{"compound": "RhCuCo₂Hf₄", "space_group": "P4/mmm", "method": "DFT-r2SCAN", "remark": "another spin order may be lower", "total magnetic moment [μB per formula unit]": 2.38}
{"compound": "VAl₂Te₄", "space_group": "P-3m1", "method": "r2SCAN+rVV10", "total magnetic moment [μB per formula unit]": 0.00}
{"compound": "La3YO6", "space_group": "R-3", "method": "DFT-r2SCAN", "total magnetic moment [μB per formula unit]": 0.00}
{"compound": "SnGe₂As₃", "space_group": "C2/m", "method": "r2SCAN+rVV10", "total magnetic moment [μB per formula unit]": 0.00}
{"compound": "V₈Al₂YBaCsSi₁₄O₄₆", "space_group": "P1", "method": "r2SCAN+U+rVV10", "remark": "the magnetic order is undecided", "total magnetic moment [μB per formula unit]": 4.00}
{"compound": "AlOF", "space_group": "Pnma", "method": "DFT-HSE06", "total magnetic moment [μB per formula unit]": 0.00}
{"compound": "Ge₄Te₅", "space_group": "P-3m1", "method": "r2SCAN+rVV10", "total magnetic moment [μB per formula unit]": 0.00}
{"compound": "TiV2Se4S2", "space_group": "P3m1", "method": "r2SCAN+rVV10", "total magnetic moment [μB per formula unit]": 1.95}
{"compound": "Zr₆Ca₂SrN₉", "space_group": "C2/m", "method": "DFT-r2SCAN", "total magnetic moment [μB per formula unit]": 0.00}
{"compound": "DyCu2Si2", "space_group": "I4/mmm", "method": "DFT-HSE06", "remark": "other calculations of this phase find no net moment", "total magnetic moment [μB per formula unit]": 4.71}
{"compound": "ThTe₂Br₂", "space_group": "C2/m", "method": "rev-vdW-DF2", "total magnetic moment [μB per formula unit]": 0.00}
{"compound": "CuSr₂Ge₂O₇", "space_group": "C2/c", "method": "DFT-r2SCAN", "total magnetic moment [μB per formula unit]": 0.00}